| compound | space group | functional | unit cell volume (hexagonal axes, 30 atoms) [Å³] |
|---|---|---|---|
| GeSi4C5 | R3m | PET-OMat-S (machine-learned potential) | 324.4 |